Compound; Space group; Case; Theory; Calculated band gap [eV]
NaCa3Bi2H; Immm; (100) surface, 4.6 Å film; DFT-PBEsol; 0.94
palladium tin selenide Pd5SnSe; P4/mmm, no. 123; -; hybrid DFT (HSE06); 0.00